DFT results

Sc2RhPt5 (Pbam) by DFT (r2SCAN) → density of states at the Fermi level 0.82 per eV per atom
V₄AuC₂As (P6̄m2) by DFT (r2SCAN) → N_3d(E_F) of V in states/(eV·V atom) 1.08, N_5d(E_F) of Au in states/(eV·Au atom) 0.29, N_2p(E_F) of C in states/(eV·C atom) 0.075, N_4s(E_F) of As in states/(eV·As atom) 0.036, N_4p(E_F) of As in states/(eV·As atom) 0.17
P4₂/nmc ZrO₂(001)/C2/c SrSiO₃(100) junction, fit 2 by r²SCAN+rVV10 → interfacial work of separation 0.981 J/m2, minimum distance across the interface d_min 2.17 Å, interfacial dipole shift 2.65 eV
α′-Ag₃In(110) surface (Pm3̄m), a half-occupied layer of Ag termination above AgIn by DFT (r2SCAN) → azimuthally averaged tensile surface stress 1.3 N/m
Zr10Sn3Sb3 (P-62m) by DFT (r2SCAN) → mean Bader atomic volume of zirconium 18.3 Å^3, mean Bader atomic volume of tin 29.5 Å^3, mean Bader atomic volume of antimony 30.3 Å^3
NaYGeCl6 (P-31c) by r²SCAN+rVV10 → energy above hull (E_hull) 25 meV atom⁻¹, cohesive energy 3.91 eV atom⁻¹, mass per unit volume 2.78 g/cm3
BaAl4O7 (C2/c) by hybrid DFT (HSE06) → theoretical largest spacing between adjacent energy levels near the Fermi level 5.428 eV, theoretical energy gap between occupied and unoccupied states 5.428 eV
C₆H₅O₃N (P2₁/m) by r²SCAN+rVV10 → hole effective mass along [010] 2.1 m_e, hole eff. mass (4° from bc-plane normal) 2.9 m_e, m_h* (4° from c) 6.2 m_e
P6₃mc InN(112̄0) grown on R3m BaTiO₃(112̄0) by r²SCAN+rVV10 with HSE06 band edges → valence-band offset (InN minus BaTiO₃) 1.70 eV, conduction-band offset (InN minus BaTiO₃) -1.28 eV
2H-niobium(IV) sulfide (P6₃/mmc), (0001)-plane biaxial strain: +2.4% by rev-vdW-DF2 → atomic volume 19.8 Å3/atom
TlNiScF6 (P312) by CHGNet 0.3.0 (machine-learned potential) → B_0 31 GPa
CaMgIn₂ (Fm3̄m) by DFT (r2SCAN) → L* (CIELAB colour) 88, colour parameter a* 2, CIELAB b* 22, chroma C* 22